DFT results

NaMnTe$_{2}$ (No. 24); r2SCAN meta-GGA; unit-cell volume 508.8 Å³; number of atoms in the cell 16
defect chalcopyrite HgGa$_{2}$Te$_{4}$; DFT-LDA; unit-cell volume 421.7 Å³; number of formula units Z 2
DyAgSe2 (P212121); r2SCAN meta-GGA; unit-cell volume 396.5 Å³; number of atoms in the cell 16
CoIrZnGa (No. 216); r2SCAN meta-GGA; unit-cell volume (Z = 4) 207.4 Å³
Ti$_{2}$RhAl$_{5}$ (No. 65); optB88-vdW; unit-cell volume 244.1 Å³; number of formula units Z 2
TlMnTiO$_{4}$ (No. 62); PBE+U; unit-cell volume 399.3 Å³; number of formula units Z 4; volume per atom 14.26 Å³
Ba$_{2}$AlTaO$_{6}$ (No. 225); r²SCAN+rVV10; unit-cell volume (40 atoms) 502.4 Å³; volume per atom 12.56 Å³
TiSnGe2O8 (Imm2); PET-MAD-S 1.6 (machine-learned potential); unit-cell volume (24 atoms) 247.0 Å³
Cu$_{2}$BeSiTe$_{4}$ (No. 82); r²SCAN+rVV10; unit-cell volume 396.2 Å³; number of formula units Z 2
Cr$_{2}$PN$_{3}$ (No. 36); r2SCAN meta-GGA; unit-cell volume (24 atoms) 250.3 Å³
Cd4HgS4Te (Imm2); PET-OMat-S+D3(BJ) (machine-learned potential); unit-cell volume 541.7 Å³; number of atoms in the cell 20
SrMg$_{5}$Ni$_{2}$ (No. 12); r2SCAN meta-GGA; unit-cell volume 345.3 Å³; number of formula units Z 2; volume per atom 21.58 Å³
PdCuAg$_{5}$Au (No. 42); DFT (PBEsol) (remark: doubtful: it relaxed to a cell whose proportions differ from the given one's by over 8%); unit-cell volume 504.7 Å³; number of atoms in the cell 32
Ca2LaPt2PdGe3 (Amm2); r2SCAN meta-GGA; unit-cell volume (18 atoms) 364.8 Å³; volume per atom 20.27 Å³
Cs$_{3}$PdClF$_{4}$ (No. 10); r²SCAN+rVV10; unit-cell volume 274.1 Å³; number of atoms in the cell 9; volume per atom 30.45 Å³
SrLa$_{22}$ThOTe$_{47}$ (No. 1); r2SCAN meta-GGA; unit-cell volume (Z = 1) 2353 Å³